Calculated properties

At the r2SCAN and HSE06 level, BaFeN2 in No. 64 shows a highest polar longitudinal frequency of 816 cm-1. At the r2SCAN and r2SCAN+rVV10 level, LiIn(IO3)4 in No. 2 shows a highest polar longitudinal frequency of 849 cm-1. According to DFT-r2SCAN, Y6ZnGe2S14 in P3 has a highest polar longitudinal frequency of 434 cm-1. At the r2SCAN and PBEsol+U level, Sr3Cu2Fe2O5S2 in No. 139 shows a highest polar longitudinal frequency of 750 cm-1. According to DFT-r2SCAN, pyrochlore-type La2Zr2O7 has a highest polar longitudinal frequency of 654 cm-1. At the r2SCAN+U and PBEsol+U level, CoGe in Pnma shows a highest polar longitudinal frequency of 307 cm-1. At the r2SCAN and HSE06 level, Gd3AlO6 in No. 36 shows a highest polar longitudinal frequency of 790 cm-1. At the r2SCAN+U and HSE06 level, SrCoF4 in No. 88 shows a highest polar longitudinal frequency of 511 cm-1. According to DFT-r2SCAN, HoMoO4Br in No. 2 has a highest polar longitudinal frequency of 981 cm-1. According to DFT-r2SCAN, Ba2TaN3 in No. 15 has a highest polar longitudinal frequency of 950 cm-1. At the r2SCAN+U and HSE06 level, NiNbO4 in I41md shows a highest polar longitudinal frequency of 793 cm-1. At the DFT-r2SCAN level, Na2BeF4 in No. 14 shows a highest polar longitudinal frequency of 948 cm-1. According to DFT-r2SCAN, Na3Ir(NO2)6 in No. 166 has a highest polar longitudinal frequency of 1536 cm-1. According to DFT-r2SCAN, calcite-type ScBO3 has a highest polar longitudinal frequency of 1383 cm-1. At the r2SCAN+U+rVV10 and HSE06 level, double perovskite Cs2NaFeCl6 in Fm-3m shows a highest polar longitudinal frequency of 309 cm-1. According to r2SCAN+U and HSE06, ZnGaCrO4 in Imma has a highest polar longitudinal frequency of 708 cm-1.